Simulation summary

With DFT (r2SCAN), we obtain for ZnGeAsP in Cc an electronic permittivity by r2SCAN of 11.84.
Calculations on RbCuScSe3 in P21/m with hybrid DFT (HSE06) yield a computed band gap of 0.0 eV.
Calculations on monoclinic EuMoO4F in No. 14 with DFT (r2SCAN) yield a shear modulus of 35.0 GPa, a Young's modulus of 91.6 GPa, a Poisson ratio of 0.31, a density of 5.38 g/cm³, a hydrostatic bulk modulus of 79.1 GPa and a universal anisotropy index of 0.18.
Calculations on monoclinic Tl2ThPuSe4 in No. 10 with r²SCAN+rVV10 yield a nearest neighbours (Th–Se) of 2.91 Å, a nearest neighbours (Pu–Se) of 2.98 Å and a nearest neighbours (Tl–Se) of 3.28 Å.
With r²SCAN+rVV10, we obtain for trigonal TlNpSnBr6 in No. 163 a sizes of spin moments (with spin-orbit coupling, Np) of 3.63 μB and a net spin moment (with spin-orbit coupling) of 3.88 μB per formula unit.
With r²SCAN+U and HSE06, we obtain for Li8CoO6 in P63cm (remark: signs depend on the cell's orientation) a piezoelectric stress coefficient (e15) of -0.05 C/m², a piezoelectric stress coefficient (e31) of -0.14 C/m² and a piezoelectric stress coefficient (e33) of -0.08 C/m².
Calculations on negative charge carriers (e⁻) in orthorhombic barium titanate (BaTiO3) in No. 20 with HSE06 + SOC yield a Seebeck coefficient at 300 K (doping 1e+18 per cm³) of -463 μV/K, a Seebeck coefficient at 300 K (doping 1e+19 per cm³) of -269 μV/K, a Seebeck coefficient at 300 K (doping 1e+20 per cm³) of -103 μV/K and a Seebeck coefficient at 300 K (doping 1e+21 per cm³) of -41 μV/K.
Calculations on orthorhombic Al3SbTe3 in No. 25 with r²SCAN+rVV10 yield a bulk modulus of 36 GPa.
With r²SCAN+rVV10, we obtain for monoclinic C18H8F6N2 in No. 14 an energy above hull of 329 meV/atom, a cohesive energy of 5.40 eV/atom and a density of 1.72 g/cm³.
Calculations on 1T-Li2NiO2 (spins up-up-down) with DFT-PBEsol yield a mean distance to the nearest neighbour of 1.935 Å.
With r²SCAN+rVV10, we obtain for triclinic Cu2MoTe5 in No. 1 an energy of formation of -0.1 eV per atom.
Calculations on monoclinic Bi2MgO4 in No. 12 (at 300 K) with DFT (r2SCAN) yield a cubic forces at classical thermal displacements percent of harmonic of 16, a four phonon percent of heat carrying phonons scattering of 11 and a tunnelling percent of conductivity of 8.